DFT results

According to MS-PBEl, BaSrPb (F-43m) has a cell volume (12 atoms) of 584.0 Å³.
According to DFT (PBEsol), fcc scandium dihydride has a cell volume of 105.7 Å³ and a number of atoms in the cell of 12.
At the DFT (r2SCAN) level, CsHgAs3O6 (R3) shows a unit cell volume (hexagonal axes) of 662.6 Å³ and a number of atoms in the cell of 33.
According to r2SCAN+U, lithium manganese(III) oxide (LiMnO2) (I4_1/amd) has a volume of the conventional unit cell of 142.2 Å³ and a number of atoms in the cell of 16.
At the DFT (r2SCAN) level, Sr4ZnCd (Cmmm) shows a unit cell volume of 468.9 Å³ and a number of formula units Z of 2.
At the DFT (r2SCAN) level, NbVP (Pnma) shows a volume of the unit cell (Z = 4) of 167.3 Å³ and a volume per atom of 13.94 Å³.
At the DFT (r2SCAN) level, CoIrAl2 (P4/mmm) shows a conventional cell volume of 49.72 Å³ and a number of atoms in the cell of 4.
At the DFT (r2SCAN) level, CsNaLiCl3 (Imm2) shows a unit cell volume (Z = 2) of 326.0 Å³ and a volume per atom of 27.17 Å³.
According to DFT (PBEsol), NbCuNi6 (Cmmm) has a cell volume V of 180.5 Å³ and a number of atoms in the cell of 16.
At the DFT (PBEsol) level, Rb2KAuO (P4/mmm) shows a unit-cell volume (5 atoms) of 156.5 Å³.
According to DFT (r2SCAN), LiGeSbO5 (C2/c) has a cell volume of 373.4 Å³ and a number of atoms in the cell of 32.
At the r2SCAN+rVV10 level, Sr3SnO4 (Amm2) shows a unit cell volume (16 atoms) of 269.8 Å³.